Computed values

Calculations on Sc13Mg3 (Amm2) with r²SCAN yield a states at the Fermi level per eV per atom of its element (Sc 3d) of 1.01.
Calculations on ScTi2Ni2 (P4/mbm) with r²SCAN yield a states at the Fermi level per eV per atom of its element (Sc 3d) of 1.14, a states at the Fermi level per eV per atom of its element (Ti 3d) of 0.85 and a states at the Fermi level per eV per atom of its element (Ni 3d) of 0.38.
Calculations on Mn₂NiPtN (No. 123) with r²SCAN yield a states at the Fermi level per eV per atom of its element (Mn 3d) of 0.23, a states at the Fermi level per eV per atom of its element (Ni 3d) of 0.40, a states at the Fermi level per eV per atom of its element (Pt 5d) of 0.19 and a states at the Fermi level per eV per atom of its element (N 2p) of 0.092.
Calculations on Hf₄Ir₇Ge₆ (No. 229) with r²SCAN yield a states at the Fermi level per eV per atom of its element (Hf 5d) of 0.27, a states at the Fermi level per eV per atom of its element (Ir 5d) of 0.21, a states at the Fermi level per eV per atom of its element (Ge 4s) of 0.030 and a states at the Fermi level per eV per atom of its element (Ge 4p) of 0.069.
With r²SCAN, we obtain for GdPb3 (Pm-3m) a states at the Fermi level per eV per atom of its element (Gd 5d) of 0.64, a states at the Fermi level per eV per atom of its element (Gd 4f) of 0.21, a states at the Fermi level per eV per atom of its element (Pb 6s) of 0.087 and a states at the Fermi level per eV per atom of its element (Pb 6p) of 0.52.
With r²SCAN, we obtain for NiAu2Sn2 (I41/amd) a states at the Fermi level per eV per atom of its element (Ni 3d) of 0.46, a states at the Fermi level per eV per atom of its element (Au 5d) of 0.097, a states at the Fermi level per eV per atom of its element (Sn 5s) of 0.12 and a states at the Fermi level per eV per atom of its element (Sn 5p) of 0.42.
Calculations on AgAu₃ (No. 65) with r²SCAN yield a states at the Fermi level per eV per atom of its element (Ag 4d) of 0.037 and a states at the Fermi level per eV per atom of its element (Au 5d) of 0.087.
With r²SCAN, we obtain for La₂Ni₄AgAs₃ (No. 115) a states at the Fermi level per eV per atom of its element (La 5d) of 0.44, a states at the Fermi level per eV per atom of its element (La 4f) of 0.079, a states at the Fermi level per eV per atom of its element (Ni 3d) of 0.59, a states at the Fermi level per eV per atom of its element (Ag 4d) of 0.052, a states at the Fermi level per eV per atom of its element (As 4s) of 0.018 and a states at the Fermi level per eV per atom of its element (As 4p) of 0.29.
With r²SCAN, we obtain for Pt₂As (No. 12) a states at the Fermi level per eV per atom of its element (Pt 5d) of 0.22, a states at the Fermi level per eV per atom of its element (As 4s) of 0.046 and a states at the Fermi level per eV per atom of its element (As 4p) of 0.29.
Calculations on ScZrAs₂ (No. 166) with r²SCAN yield a states at the Fermi level per eV per atom of its element (Sc 3d) of 0.44, a states at the Fermi level per eV per atom of its element (Zr 4d) of 0.97, a states at the Fermi level per eV per atom of its element (As 4s) of 0.006 and a states at the Fermi level per eV per atom of its element (As 4p) of 0.12.
Calculations on LaNb₂Os₂ (No. 139) with r²SCAN yield a states at the Fermi level per eV per atom of its element (La 5d) of 0.58, a states at the Fermi level per eV per atom of its element (La 4f) of 0.057, a states at the Fermi level per eV per atom of its element (Nb 4d) of 0.69 and a states at the Fermi level per eV per atom of its element (Os 5d) of 0.34.
With r²SCAN, we obtain for Y2Rh2In3 (C2/m) a states at the Fermi level per eV per atom of its element (Y 4d) of 0.59, a states at the Fermi level per eV per atom of its element (Rh 4d) of 0.32, a states at the Fermi level per eV per atom of its element (In 5s) of 0.039 and a states at the Fermi level per eV per atom of its element (In 5p) of 0.34.
With r2SCAN+rVV10, we obtain for La₅PTe₄ (No. 139) a states at the Fermi level per eV per atom of its element (La 5d) of 0.78, a states at the Fermi level per eV per atom of its element (La 4f) of 0.16, a states at the Fermi level per eV per atom of its element (P 3p) of 0.061, a states at the Fermi level per eV per atom of its element (Te 5s) of 0.004 and a states at the Fermi level per eV per atom of its element (Te 5p) of 0.069.
With r²SCAN, we obtain for Ta₃FeRu₂ (No. 123) a states at the Fermi level per eV per atom of its element (Ta 5d) of 0.55, a states at the Fermi level per eV per atom of its element (Fe 3d) of 0.39 and a states at the Fermi level per eV per atom of its element (Ru 4d) of 0.44.
With r²SCAN, we obtain for Mg₃Ga₄Al₂ (No. 12) a states at the Fermi level per eV per atom of its element (Ga 4s) of 0.062, a states at the Fermi level per eV per atom of its element (Ga 4p) of 0.34 and a states at the Fermi level per eV per atom of its element (Al 3p) of 0.15.
Calculations on Pr₂Co₁₅Ga₂ (No. 166) with r²SCAN yield a states at the Fermi level per eV per atom of its element (Pr 5d) of 0.37, a states at the Fermi level per eV per atom of its element (Co 3d) of 0.66, a states at the Fermi level per eV per atom of its element (Ga 4s) of 0.039 and a states at the Fermi level per eV per atom of its element (Ga 4p) of 0.27.
Calculations on TaCrMn (No. 74) with r²SCAN yield a states at the Fermi level per eV per atom of its element (Ta 5d) of 0.75, a states at the Fermi level per eV per atom of its element (Cr 3d) of 1.17 and a states at the Fermi level per eV per atom of its element (Mn 3d) of 0.83.
Calculations on K2Au (I4/mcm) with r²SCAN yield a states at the Fermi level per eV per atom of its element (Au 5d) of 0.011.
Calculations on La₂ZrPt₃Ge₄ (No. 115) with r²SCAN yield a states at the Fermi level per eV per atom of its element (La 5d) of 0.42, a states at the Fermi level per eV per atom of its element (La 4f) of 0.077, a states at the Fermi level per eV per atom of its element (Zr 4d) of 0.86, a states at the Fermi level per eV per atom of its element (Pt 5d) of 0.24, a states at the Fermi level per eV per atom of its element (Ge 4s) of 0.035 and a states at the Fermi level per eV per atom of its element (Ge 4p) of 0.26.
With r²SCAN, we obtain for La₆Si₁₁ (No. 14) a states at the Fermi level per eV per atom of its element (La 5d) of 0.43, a states at the Fermi level per eV per atom of its element (La 4f) of 0.11 and a states at the Fermi level per eV per atom of its element (Si 3p) of 0.19.
Calculations on Ni₂₀Sn₃B₆ (No. 225) with r²SCAN yield a states at the Fermi level per eV per atom of its element (Ni 3d) of 0.72, a states at the Fermi level per eV per atom of its element (Sn 5s) of 0.047, a states at the Fermi level per eV per atom of its element (Sn 5p) of 0.36 and a states at the Fermi level per eV per atom of its element (B 2p) of 0.31.
Calculations on Mn₃Se₂S₂ (No. 2) with r²SCAN yield a states at the Fermi level per eV per atom of its element (Mn 3d) of 0.12, a states at the Fermi level per eV per atom of its element (Se 4p) of 0.19 and a states at the Fermi level per eV per atom of its element (S 3p) of 0.098.
Calculations on ScZrCoZn (F-43m) with r²SCAN yield a states at the Fermi level per eV per atom of its element (Sc 3d) of 0.64, a states at the Fermi level per eV per atom of its element (Zr 4d) of 0.92, a states at the Fermi level per eV per atom of its element (Co 3d) of 0.21 and a states at the Fermi level per eV per atom of its element (Zn 3d) of 0.016.
With r²SCAN, we obtain for YCrRh₄Ga₂ (No. 123) a states at the Fermi level per eV per atom of its element (Y 4d) of 0.13, a states at the Fermi level per eV per atom of its element (Cr 3d) of 0.52, a states at the Fermi level per eV per atom of its element (Rh 4d) of 0.33, a states at the Fermi level per eV per atom of its element (Ga 4s) of 0.004 and a states at the Fermi level per eV per atom of its element (Ga 4p) of 0.098.